DFT results

ScTaB4 in Immm by DFT-r2SCAN → color coordinate L* 78, colour parameter a* 1, CIELAB b* (+ yellow, − blue) 4, chroma C* 4
AgCrTiS4 in Cm by DFT-r2SCAN → Vzz(Ti) 1.06 ×10²¹ V/m², EFG asymmetry (Ti) 0.91, Ti quadrupolar coupling magnitude 6.36 MHz, highest zero-field quadrupole resonance frequency of the Ti nuclei 1.24 MHz
Sc3Ir2Cu in Cmmm by DFT-PBEsol → ΔHf -0.78 eV per atom
Rb5InPb8 in R-3m by r²SCAN+SOC (remark: The undoped crystal's own electrons and holes change the coefficient by 10 μV/K or more up to 10¹⁹ per cm³ at 600 K and up to 10²⁰ at 900 K, and the second set's often at heavier doping and lower temperature too. Those values hang on the gap, and on giving electrons and holes the same relaxation time. r2SCAN usually makes a gap too narrow. HSE06 gives these bands a gap of 0.50 eV) → undoped Seebeck coefficient at room temperature in the density-of-states scattering model -369 μV K⁻¹, undoped Seebeck coefficient at 600 K in the density-of-states scattering model -92 μV K⁻¹
SiB6 in R-3m by DFT-r2SCAN → volumetric mass density 2.38 g cm⁻³, decomposition energy (negative if stable) 72 meV per atom, atomisation energy per atom 5.93 eV per atom, DOS at the Fermi level 0.22 per eV per atom [experiment: SiB6 (phase not stated): density 2.43 g/cm³]
La2CuSi in Pmmm by DFT-PBEsol → longitudinal sound speed in the polycrystalline material 3.823 km s⁻¹, vt (polycrystal) 1.965 km s⁻¹, θD from elastic constants 228.4 K
ordered In0.6Ga0.4As0.2Sb0.8 in R3m, -0.75% [0001] uniaxial strain by DFT-r2SCAN → min. optical phonon freq. at Γ (imag. as negative) 27.75 cm^-1
Ba3Al3P5 (01-12) in R-3c, terminated by Al over P and Ba, from the bulk band edges by r²SCAN+rVV10 → surface EA 2.46 eV
α-SrGeO3, holes by HSE06+SOC → (S²σ/τ)_max at room temperature 9.2 ×10¹⁰ W/(m K² s)
Pd3Sn2As in Cmc21 by DFT-r2SCAN → theoretical E_gap 0.00 eV
AsPSe3 in Ima2 by r²SCAN+rVV10 → electron DOS effective mass 2.4 mₑ, effective DOS Nc (T = 300 K) 9.4e+19 cm⁻³, gap to the next-higher conduction band 0.28 eV, hole effective mass 1.5 mₑ, density-of-states mass md* for holes 4.2 mₑ, VB effective density of states at room temperature 2.1e+20 cm⁻³
MgRhCo2C in P4/mmm by PBEsol+DMFT → largest long-lived d-shell local moment in the paramagnetic state 0.479 μB, largest instantaneous d-electron local moment 1.461 μB, m*/m_band 2.105
ZnAlPS in R3m by DFT-r2SCAN (remark: signs depend on the cell's orientation) → electrooptic constant r33 -1.09 pm/V, electrooptic constant r22 1.09 pm/V, electrooptic constant r51 1.01 pm/V, electrooptic constant r13 0.93 pm/V
TiNb7Al4C4 in P3m1 by vdW-DF3-opt1 (remark: doubtful: it includes the strain energy of another functional's geometry) → ΔHf -0.62 eV per atom
C14 VBe2 (0001) by DFT-r2SCAN → surface energy σ 2.82 J/m²
amorphous Al42Y33Hf25 oxide by r²SCAN+rVV10 (remark: a learned potential made the glass) → harmonic lattice specific heat CV at 100 K 0.162 J g⁻¹ K⁻¹, harmonic lattice specific heat CV at 150 K 0.253 J g⁻¹ K⁻¹, harmonic lattice specific heat CV at 200 K 0.327 J g⁻¹ K⁻¹, harmonic lattice specific heat CV at 250 K 0.384 J g⁻¹ K⁻¹, harmonic lattice specific heat CV at room temperature 0.426 J g⁻¹ K⁻¹, harmonic lattice specific heat CV at 400 K 0.482 J g⁻¹ K⁻¹